Q: What does r2SCAN+U give for orthorhombic CsBaCrF6 (Imma)?
A: The θCW is 0.76 K.

Task: estimate the r2SCAN+U+rVV10 result for trigonal RbMnSbCl6 (P312).
Answer: θCW -1.8 K